Crystal, Space group, Theory, Result, experiment
Hf5S8, R-3m, DFT-r2SCAN, E_above_hull 0.0 meV per atom; E_coh 6.04 eV atom⁻¹; DOS at the Fermi level 0.31 per eV per atom; γ_bare 9.5 mJ/(mol K²); ρ 7.20 g cm⁻³; ΔH_f (incl. SOC) -1.772 eV atom⁻¹, -
BNpOP, Pmc21, DFT-r2SCAN, E_above_hull 522 meV per atom; E_coh 5.58 eV atom⁻¹; DOS at the Fermi level 0.12 per eV per atom; γ_bare 1.08 mJ/(mol K²); ρ 7.31 g cm⁻³; ΔH_f (incl. SOC) -1.339 eV atom⁻¹, -
Ag4RhSc5, P4/mmm, DFT-r2SCAN, E_above_hull 11 meV per atom; E_coh 4.12 eV atom⁻¹; DOS at the Fermi level 0.68 per eV per atom; γ_bare 16.1 mJ/(mol K²); ρ 6.57 g cm⁻³, -
Ge2Ni4Sc2Si2Zr, Immm, DFT-r2SCAN, E_above_hull 0.0 meV per atom; E_coh 5.35 eV atom⁻¹; DOS at the Fermi level 0.48 per eV per atom; γ_bare 12.4 mJ/(mol K²); ρ 6.47 g cm⁻³, -
Co6PaSi4, P-6m2, DFT-r2SCAN, E_above_hull 0.0 meV per atom; E_coh 5.37 eV atom⁻¹; DOS at the Fermi level 0.43 per eV per atom; γ_bare 11.0 mJ/(mol K²); ρ 8.65 g cm⁻³; ΔH_f (incl. SOC) -0.528 eV atom⁻¹, -
Cu4Ge4Ti3, Immm, DFT-r2SCAN, E_above_hull 68 meV per atom; E_coh 4.43 eV atom⁻¹; DOS at the Fermi level 0.37 per eV per atom; γ_bare 9.7 mJ/(mol K²); ρ 7.16 g cm⁻³, -
Ba2Cu3HoO7, Pmmm, DFT-r2SCAN, E_above_hull 11 meV per atom; DOS at the Fermi level 0.19 per eV per atom; γ_bare 6.0 mJ/(mol K²); ρ 7.20 g cm⁻³; total magnetic moment μ_tot excluding 4f electrons 0.00 μB per formula unit, density = 7.09 g/cm³
Ge2LaMgSc, I-4m2, DFT-r2SCAN, E_above_hull 39 meV per atom; E_coh 4.27 eV atom⁻¹; DOS at the Fermi level 0.29 per eV per atom; γ_bare 3.40 mJ/(mol K²); ρ 5.13 g cm⁻³, -
GaPt3Si4Y2, P-4m2, DFT-r2SCAN, E_above_hull 0.0 meV per atom; E_coh 5.70 eV atom⁻¹; DOS at the Fermi level 0.30 per eV per atom; γ_bare 7.1 mJ/(mol K²); ρ 9.11 g cm⁻³; ΔH_f (incl. SOC) -1.017 eV atom⁻¹, -
Ge3LaTa, P63/mmc, DFT-r2SCAN, E_above_hull 0.0 meV per atom; E_coh 5.32 eV atom⁻¹; DOS at the Fermi level 0.47 per eV per atom; γ_bare 5.55 mJ/(mol K²); ρ 8.64 g cm⁻³; ΔH_f (incl. SOC) -0.611 eV atom⁻¹, -
C3Ca4N2Ni3, C2/m, DFT-r2SCAN, E_above_hull 72 meV per atom; E_coh 5.02 eV atom⁻¹; DOS at the Fermi level 0.40 per eV per atom; γ_bare 11.3 mJ/(mol K²); ρ 3.74 g cm⁻³, -
Al7CaZn5, Imm2, DFT-r2SCAN, E_above_hull 69 meV per atom; E_coh 2.74 eV atom⁻¹; DOS at the Fermi level 0.37 per eV per atom; γ_bare 11.3 mJ/(mol K²); ρ 4.28 g cm⁻³, -
Ni, Fm-3m, DFT-r2SCAN, E_above_hull 0.0 meV per atom; E_coh 4.65 eV atom⁻¹; DOS at the Fermi level 1.18 per eV per atom; γ_bare 2.78 mJ/(mol K²); ρ 9.26 g cm⁻³, "cohesive energy = 4.44 eV per atom (fcc), Sommerfeld coefficient = 7.28 mJ/(mol K²) (fcc, specific heat), density = 8.902 g/cm³ (cubic close-packed, 298 K)"
AlLa2MgO6, R-3, DFT-r2SCAN, E_above_hull 89 meV per atom; E_coh 6.28 eV atom⁻¹; DOS at the Fermi level 0.37 per eV per atom; γ_bare 8.6 mJ/(mol K²); ρ 6.09 g cm⁻³, -
PtRu, P4/nmm, DFT-r2SCAN, E_above_hull 0.0 meV per atom; E_coh 6.03 eV atom⁻¹; DOS at the Fermi level 0.84 per eV per atom; γ_bare 3.94 mJ/(mol K²); ρ 17.09 g cm⁻³; ΔH_f (incl. SOC) -0.030 eV atom⁻¹, -
CrRhTe4, P2/m, r²SCAN+rVV10, E_above_hull 58 meV per atom; E_coh 3.64 eV atom⁻¹; DOS at the Fermi level 0.49 per eV per atom; γ_bare 6.96 mJ/(mol K²); ρ 7.36 g cm⁻³; ΔH_f (incl. SOC) -0.382 eV atom⁻¹, -